{"formula": "N2OZr2", "sg": "I4/mmm", "xc": "PBEsol+U", "calculated energy band gap [eV]": 1.5}
{"formula": "CGaNb2", "sg": "R3m", "xc": "r2SCAN meta-GGA", "superconducting gap Δ [meV]": 0.085, "London magnetic penetration depth [nm]": 50, "coherence length ξ [nm]": 910, "γ (with electron-phonon mass enhancement) [mJ/(K² mol of formula units)]": 5.9, "N(EF) for both spins [per eV per atom]": 0.45, "unscreened plasma energy ħω_pl [eV]": 4.7}
{"formula": "O5V2", "sg": "C2/m", "case": "absolute temperature 300 K", "xc": "r2SCAN+rVV10", "frequency at 50% cumulative lattice thermal conductivity for 100 nm grains [cm⁻¹]": 103, "frequency at 90% cumulative lattice thermal conductivity for 100 nm grains [cm⁻¹]": 446}
{"formula": "GaScSr2Te5", "sg": "Cmc21", "xc": "r2SCAN+rVV10", "abs(CQ) for Ga [MHz]": 15.9, "highest nuclear quadrupole resonance frequency of gallium [MHz]": 8.63}
{"formula": "orthorhombic AgGaS2", "case": "absolute temperature 300 K", "xc": "r2SCAN meta-GGA", "third- to second-order force ratio F3/F2 in percent at classical thermal displacements": 22, "100 × τ_4ph⁻¹/τ_total⁻¹ for heat-carrying modes": 22, "percentage of κ_lat carried by phonon coherences": 12}
{"formula": "tetragonal AlInP2 (100) [zincblende (110)] deposited on chalcopyrite AgGaTe2 (101)", "xc": "r2SCAN+rVV10", "W_sep [J m-2]": 0.710, "minimum interfacial distance [Å]": 2.35, "interface dipole (ID) [eV]": -0.0191}
{"formula": "Tl2Zn(H2P2O7)2·2H2O", "sg": "P-1", "xc": "r2SCAN meta-GGA", "shortest H–O distance [Å]": 0.98, "shortest P–O distance [Å]": 1.50, "shortest Zn–O distance [Å]": 2.07, "shortest Tl–O distance [Å]": 2.81}
{"formula": "Be2CuGaTe4", "sg": "I-42m", "case": "absolute temperature 600 K", "xc": "r2SCAN+rVV10", "phonon thermal conductivity along the a axis [W/(m·K)]": 9.8, "κL along b [W/(m·K)]": 9.8, "lattice thermal conductivity κl in the c direction [W/(m·K)]": 8.3}
{"formula": "Cr2O7Tm2", "sg": "I41/a", "xc": "r2SCANh", "remark": "4f levels left out", "Eg (r2SCANh) [eV]": 1.35, "offset of the lowest direct bandgap above the fundamental bandgap with the r2SCANh hybrid functional [eV]": 0.24}
{"formula": "Ti3Co7", "sg": "C2/m", "case": "at 10 GPa", "xc": "r2SCAN meta-GGA", "a [Å]": 12.88, "lattice constant b [Å]": 3.553, "lattice parameter c [Å]": 4.948, "crystal density [g/cc]": 8.400, "mean nearest-neighbour distance [Å]": 2.414, "shortest Ti nearest-neighbour distance [Å]": 2.360}
{"formula": "AsCdGePSn", "sg": "P1", "case": "mobile holes (h⁺)", "xc": "HSE06 + spin-orbit coupling", "thermopower at 900 K for a doping level of 1e+18 cm⁻³ [uV/K]": -45, "thermopower at 900 K for a doping level of 1e+19 cm⁻³ [uV/K]": -20, "thermopower at 900 K for a doping level of 1e+20 cm⁻³ [uV/K]": 137, "thermopower at 900 K for a doping level of 1e+21 cm⁻³ [uV/K]": 84}
{"formula": "Ba2FePtO6", "sg": "Fm-3m", "case": "+1.6% biaxial strain in the (110) plane, other dimensions held", "xc": "HSE06 hybrid DFT", "maximum local spin moment [μ_B]": 4.131}
{"formula": "Ga5La3O14Zr", "sg": "P321", "xc": "r2SCAN meta-GGA", "frequency ω of the strongest infrared-active mode [cm⁻¹]": 501, "intensity of the strongest IR band [km/mol]": 2215, "infrared intensity sum [km/mol]": 17511, "frequency of the highest polar LO mode [cm⁻¹]": 747}
{"formula": "cubic ScPd3 (110) deposited on cubic Gd2O3 (110)", "xc": "r2SCAN+rVV10", "minimum interfacial distance [Å]": 2.01, "interface dipole (ID) [eV]": 2.21}
{"formula": "InMg3Sr", "sg": "P21/m", "xc": "r2SCAN meta-GGA", "ħω_p [eV]": 3.55, "Fermi velocity vF (rms) [×10⁵ m/s]": 5.44, "figure of merit ρ0λ [×10⁻¹⁶ Ω m²]": 23.1, "ωp,min [eV]": 2.89, "maximum plasma frequency [eV]": 4.39, "ρ0λ along the best axis [×10⁻¹⁶ Ω m²]": 16.9}
{"formula": "Ba2PtCu6Ga", "sg": "R-3m", "xc": "r2SCAN meta-GGA", "formation energy per atom [eV/atom]": -0.2}